Computed values

With PBEsol, we obtain for Cu: the Cu(111) surface with 1 Cl, 2 O and 1 H added, structure 017cd3 a ΔE vs. initial structure of -0.79 eV. With r2SCAN, we obtain for tetragonal BeMoSi (space group P4/nmm) a total magnetic moment per atom of 0.0 μB per atom. With r²SCAN+rVV10, we obtain for tetragonal CrSrO₂ (space group P4/mmm) a shear modulus of 88.5 GPa and an elastic modulus (E) of 215 GPa. Calculations on monoclinic WRuNaO₆ (space group P2₁) with r²SCAN+U yield a mass density of 6.30 g cm⁻³. With r2SCAN, we obtain for cubic Cu₃Y₃Sb₄ (space group I4̄3d) a ΔEf of -0.8 eV per atom. Calculations on a neutral Ar interstitial in ZnCd2Hg3S3Te3 (space group Cm) (36-atom cell, from the pure elements) with PBEsol yield a formation enthalpy of 1.7 eV. With vdW-DF2, we obtain for tetragonal Mo₃Nb (space group P4/mmm) a V/N of 17 Å3/atom. With PBE, we obtain for monoclinic GaAl₂In₃N₆ (space group C2/m) a ΔEf of -0.1 eV per atom.